Calculated properties

With rev-vdW-DF2, we obtain for NaKH2 (I41/amd) a unit cell volume (16 atoms) of 291.0 Å³.
With r2SCAN, we obtain for AlB3Sb3As (Pm) a volume of the conventional unit cell (8 atoms) of 155.7 Å³.
With LDA, we obtain for LiZrSiP (P4/nmm) a volume of the unit cell (8 atoms) of 119.8 Å³.
With r²SCAN+D3(BJ), we obtain for USOCl2 (R3m) a unit cell volume (hexagonal axes) of 362.7 Å³ and a number of formula units Z of 3.
With r2SCAN, we obtain for Hf2CTe (P63/mmc) a cell volume V (8 atoms) of 140.5 Å³.
Calculations on NiIr2Cu21 (P2/m) with r2SCAN yield a cell volume (Z = 1) of 280.7 Å³.
Calculations on Ga2In2AsP3 (R3m) with HSE06 yield a conventional cell volume (hexagonal axes) of 573.7 Å³, a number of formula units Z of 3 and a volume per atom of 23.90 Å³.
With LDA, we obtain for BiK2Cs (Fm-3m) a volume of the conventional unit cell (16 atoms) of 607.5 Å³.
Calculations on CoFeNdGe2 (I-4m2) with SevenNet-l3i5 (machine-learned potential) yield a unit cell volume (Z = 2) of 167.7 Å³ and a volume per atom of 16.77 Å³.
Calculations on Ga2TeS (R-3m) with PET-OMat-S (machine-learned potential) yield a unit cell volume (hexagonal axes) of 267.0 Å³ and a number of formula units Z of 3.
With r2SCAN, we obtain for Hf2Si2SbSe (P4/nmm) a unit cell volume (Z = 2) of 227.3 Å³.
With rVV10, we obtain for LiS8 (C2/m) a volume of the conventional unit cell (Z = 2) of 385.7 Å³.
With r2SCAN, we obtain for YSc4N5 (I4/m) a unit-cell volume of 242.8 Å³, a number of formula units Z of 2 and a volume per atom of 12.14 Å³.
With r2SCAN, we obtain for AlAg6Y2 (C2/m) a unit cell volume of 363.7 Å³ and a number of formula units Z of 2.
With PBEsol, we obtain for CuRbC2 (P42/mmc) a cell volume V of 196.8 Å³ and a number of formula units Z of 2.
Calculations on CuSr2F6 (Cmce) with r²SCAN+U yield a conventional cell volume of 480.2 Å³ and a number of formula units Z of 4.
With r2SCAN, we obtain for ScNaB2O5 (P21/c) a unit cell volume of 394.2 Å³, a number of formula units Z of 4 and a volume per atom of 10.95 Å³.
With r2SCAN, we obtain for IrTlP2S7 (C2) a volume of the conventional unit cell (22 atoms) of 523.8 Å³.
Calculations on NiMn2OsO6 (P21/c) with r²SCAN+U yield a unit-cell volume (20 atoms) of 208.8 Å³.
Calculations on Au3RbSe2 (P-3m1) with PBEsol yield a volume of the unit cell (6 atoms) of 168.2 Å³.
Calculations on OsHBrCl5 (Cm) with LDA (remark: doubtful) yield a cell volume V of 305.6 Å³ and a number of formula units Z of 2.
With HSE06, we obtain for AgScSe2 (P-3m1) a unit cell volume of 87.76 Å³ and a number of atoms in the cell of 4.
Calculations on Ti2N (P-3m1) with PBEsol yield a unit cell volume (Z = 1) of 36.27 Å³ and a volume per atom of 12.09 Å³.
With r2SCAN, we obtain for SnAgRh2 (Fm-3m) a unit-cell volume of 253.8 Å³ and a number of formula units Z of 4.